Computed values

crystal & symmetry & method & result \\
\hline
D019 MgCd3 & P63/mmc & MS2 & unit cell volume (8 atoms) 164.0 Å³ \\
rubidium hydride (RbH5) & C2/m, no. 12 & DFT (r2SCAN) & cell volume V (12 atoms) 154.1 Å³ \\